Formula & Symmetry & Functional & Remark & Result \\
\hline
Ge17 S4 Se36 Si3 & P222, No. 16 & HSEsol & - & net magnetic moment 0.00 μB/formula unit \\
MnF₄ (manganese fluoride) & I4₁/a, No. 88 & r2SCAN+U & - & total spin moment 0.00 μB/formula unit \\
VCo2Ga & Pm-3m & PBEsol & another spin order may be lower & total spin moment 1.99 μB/formula unit \\
RbCdIn₂P₃ (rubidium cadmium indium phosphide) & P4₂/mmc, No. 131 & r²SCAN & - & total magnetic moment 0.00 μB per formula unit \\
As24 Ga31 Ru1 Sb8 & Cm, No. 8 & r2SCAN+rVV10 & - & total spin moment 0.00 μB per formula unit \\
Mg3WN4 & Cmcm & PBEsol & - & net moment per formula unit 0.00 μB \\
K2NiF4-type Sr₂FeO₄ & - & r²SCAN & the magnetic order is undecided & magnetic moment 3.77 μB/formula unit \\
intermetallic TaCoNiTi & F4̄3m, No. 216 & MS2 & - & net magnetic moment 3.45 μB/formula unit \\
intermetallic Mn₂Pd₂Ni₃ & C2/m, No. 12 & r²SCAN & another spin order may be lower & total magnetic moment 10.47 μB per formula unit \\
F5 Mg1 O1 W1 & P4, No. 75 & r2SCAN+U & the magnetic order is undecided & total magnetic moment 1.00 μB per formula unit \\
intermetallic LaNiRhAl₅ & Imm2, No. 44 & r²SCAN & - & net magnetic moment per formula unit 0.00 μB \\
L12 FePd3 & Pm-3m & r2SCAN+SOC & - & magnetic moment 4.40 μB/formula unit \\
Ba₂OsInO₆ (barium osmium indium oxide) & Fm3̄m, No. 225 & r²SCAN & not the ground state & total spin moment 3.0 μB per formula unit \\
PrVO4 & I41/amd & r²SCAN & 4f moments left out & net moment 0.00 μB per formula unit \\
CaCoNiGe₂ (calcium cobalt nickel germanide) & P4₂/mmc, No. 131 & r²SCAN & another spin order may be lower & net moment 1.12 μB per formula unit \\
B2 C2 Mg1 & Cmce, No. 64 & r²SCAN & - & total spin moment 0.00 μB per formula unit \\